Simulation summary

melt-quenched amorphous Ge17Sb8Te75 by r2SCAN+rVV10 (remark: a learned potential made the glass) → density d 5.62 g/cm3
CaRu2CP (Cmcm) by DFT (r2SCAN) → minimum Ru–C interatomic distance 1.84 Å, minimum Ru–P interatomic distance 2.42 Å, minimum Ca–C interatomic distance 2.64 Å
LiCdAsS4 (I-4) by r2SCAN+rVV10 → energy above hull (E_hull) 45 meV per atom, cohesive energy (E_coh) 3.21 eV/atom, ρ_calc 3.20 g/cm3
MgSn3Cl8 (C222) by r2SCAN+rVV10 shifted to the HSE06 gap → index of refraction along a at a wavelength of 589 nm 2.38, b-axis refractive index at 589 nm 2.09, c-axis refractive index at 589 nm 2.45
Ca2LaSe3 (Immm) by r2SCAN+rVV10 → calcium electric field gradient (Vzz) 0.32 ×10²¹ V/m², EFG asymmetry parameter η at the Ca site 0.14, absolute value of the nuclear quadrupole coupling constant of calcium 0.317 MHz, highest ν_NQR(Ca) 0.068 MHz, lanthanum electric field gradient (Vzz) 1.28 ×10²¹ V/m², EFG asymmetry parameter η at the La site 0.36
HfW2/Ge(110) Schottky contact by DFT (r2SCAN) → interface energy E_int 0.37 J/m^2
C12H10Br2N2Zn (P-1) by r2SCAN+rVV10 → volume 11.7 Å³/atom
Ti4AlSnC2 (P-6m2) by DFT (r2SCAN) → optical reflectivity R at 450 nm 43 %, optical reflectivity R at 550 nm 47 %, optical reflectivity R at 633 nm 49 %, optical reflectivity R at 650 nm 49 %
melt-quenched amorphous La20Al20O60, Co(Al) center, avg. over sites by DFT (r2SCAN) (remark: the same calculation in HSE06 failed its lab check; a learned potential made the glass) → (0/+1) defect level above the top of the valence band 0.69 eV, (−1/0) defect level above the top of the valence band 1.80 eV, (−2/−1) defect level above the top of the valence band 3.57 eV
W(110) in contact with layered boron nitride-structured BN(0001) by r2SCAN+rVV10 (remark: this method failed its lab check) → interfacial cleavage energy 1.20 J/m^2, work of adhesion Wad (at most 2γ_metal) 1.20 J/m^2, Young's contact angle 134 deg
CsAgO (I4/mmm), O vacancy by r2SCAN+rVV10 with HSE06 band edges (remark: further charges may be stable) → emission bandwidth at 300 K for electron capture by a center of charge +1 0.33 eV
Cd2ZnSe3 (Cmc2_1), light: lamp, lifetime: 1, gap: HSE06, bands: semilocal by AMSET (on r2SCAN's bands) → electron mobility μn in the solar cell 448.4 cm² V⁻¹ s⁻¹, μh in the photovoltaic cell 20.3 cm² V⁻¹ s⁻¹
ordered In0.5Ga0.5As (R3), Si(Ga) center (site 1 of 2), dopant: Si, 12.5% by DFT (r2SCAN) → a-axis lattice constant 10.23 Å, unit-cell edge length c 12.46 Å, mean distance between the dopant and its 4 nearest neighbours 2.428 Å, relative change in volume per atom 0.066 %
BiInTeS2 (P2_1/m), N(Te) center, at the allowed chemical potentials that minimize its formation energy by r2SCAN+rVV10 with HSE06 band edges → formation energy for EF in the middle of the band gap 3.07 eV
GeTe2O8 (C2/m) by hybrid DFT (HSE06) → calculated lowest direct bandgap 2.82 eV
BaMgPt2Si2 (P-3m1) by DFT (r2SCAN) → wavelength at the reflectance minimum 400 nm, reflectivity at the dip wavelength 35 %